Simulation summary

Mg3BeO4 (I-42m) / PBEsol / cell volume V (16 atoms): 167.6 Å³
SrLaZnRuO6 (Pc) / r²SCAN / cell volume V: 247.6 Å³ / number of atoms in the cell: 20
Ba2ZnN2 (I4/mmm) / r²SCANh / cell volume V (10 atoms): 224.3 Å³ / volume per atom: 22.43 Å³
vacancy-ordered double perovskite K2TiCl6 (Fm-3m) / r²SCAN+rVV10 / cell volume V (36 atoms): 905.4 Å³ / volume per atom: 25.15 Å³
AuCa3 (Pnma) / r²SCAN / cell volume V (Z = 4): 527.0 Å³
TiZr3Se2Te6 (P2/m) / r²SCAN+rVV10 / cell volume V (12 atoms): 349.8 Å³
Co4AgNb (F-43m) / r²SCAN (remark: doubtful) / cell volume V (Z = 4): 308.6 Å³ / volume per atom: 12.86 Å³
In2PAs (R3m) / PBEsol+D3 / cell volume V (hexagonal axes, 24 atoms): 643.4 Å³
Si2GeP4 (P21/m) / PBE / cell volume V (Z = 2): 320.5 Å³
Co2MoW (Cmmm) / LAK / cell volume V: 106.5 Å³ / number of formula units Z: 2
Pt4Ir3OsSi4 (P-43m) / OFR2 / cell volume V: 178.6 Å³ / number of atoms in the cell: 12
Ag5FCl4 (I4/mmm) / GFN1-xTB (tight binding) / cell volume V: 438.9 Å³ / number of formula units Z: 2
HfAs2O7 (P212121) / r²SCAN / cell volume V: 654.8 Å³ / number of formula units Z: 4
CuFr2H3 (C2/c) / r²SCAN / cell volume V (24 atoms): 615.8 Å³
La2MgSiO6 (R-3) / MACE-MPA-0 (machine-learned potential) / cell volume V (hexagonal axes): 339.3 Å³ / number of atoms in the cell: 30 / volume per atom: 11.31 Å³
CsCl-type NiTi / TPSS / cell volume V (2 atoms): 26.43 Å³
GeSiO4 (Cm) / PET-MAD-S 1.6 (machine-learned potential) / cell volume V (24 atoms): 442.9 Å³
Mo3Tl2Te3 (Cmcm) / r²SCAN+rVV10 / cell volume V (32 atoms): 840.6 Å³
Mn2STe (Pmc21) / vdW-DF-C09 / cell volume V (8 atoms): 205.2 Å³
GeSiCSn (R3m) / LDA / cell volume V (hexagonal axes, Z = 6): 424.6 Å³ / volume per atom: 17.69 Å³
Ni3Ir (Pm-3m) / r²SCAN+rVV10 / cell volume V (Z = 1): 45.29 Å³
AuZrMgLi (F-43m) / PBEsol / cell volume V (Z = 4): 279.4 Å³
In3AlSc2N6 (C2/m) / r²SCAN / cell volume V: 277.6 Å³ / number of formula units Z: 2
NaMgI3 (C2/c) / r²SCAN / cell volume V (40 atoms): 1588 Å³